formula	symmetry	method	result
Hg3Bi2S2Cl8	C2/m	LDA	unit cell volume (Z = 2) 720.6 Å³
Cs2HfBr2I4	C2/m	PBEsol	unit cell volume (18 atoms) 726.1 Å³
LiBeP	Pnma	HSE06	unit cell volume 147.4 Å³; number of formula units Z 4
AgGeIO6	P312	r2SCAN+rVV10	unit cell volume 113.5 Å³; number of atoms in the cell 9